Simulation summary

When Ga3CaNaP4 (Pmm2, No. 25) is calculated with r²SCAN, the unit-cell volume (9 atoms) is 185.4 Å³.

We ran WC on CaSiN2 (I-42d, No. 122) and found that its unit-cell volume is 191.1 Å³, its number of atoms in the cell is 16 and its volume per atom is 11.94 Å³.

We ran GGA-PBE on NiAs-type MnSe and found that its unit-cell volume (4 atoms) is 76.38 Å³ and its volume per atom is 19.09 Å³.

When GeSi2O6 (C2, No. 5) is calculated with vdW-DF-C09, the unit-cell volume (18 atoms) is 217.1 Å³.

We ran r²SCAN on AuPd2NbMg2 (I4/mmm, No. 139) and found that its unit-cell volume is 389.6 Å³ and its number of formula units Z is 4.

We ran DFT-LDA on CuAgCo2 (P4mm, No. 99) and found that its unit-cell volume is 47.28 Å³, its number of atoms in the cell is 4 and its volume per atom is 11.82 Å³.

We ran r²SCAN on PbIn2CaBr6 (R3, No. 146) and found that its unit-cell volume (hexagonal axes) is 1108 Å³ and its number of formula units Z is 3.

We ran r²SCAN on Mo2Cu2O5 (P21/c, No. 14) and found that its unit-cell volume is 822.2 Å³ and its number of formula units Z is 8.